First-principles data

Mg4RhCd2Ag in R-3m; SevenNet-0 (machine-learned potential); unit-cell volume (hexagonal axes, 24 atoms): 450.8 Å³; volume per atom: 18.78 Å³
Au8NbTi in P4/m, tetragonal; GGA-PBEsol; unit-cell volume (Z = 1): 167.4 Å³; volume per atom: 16.74 Å³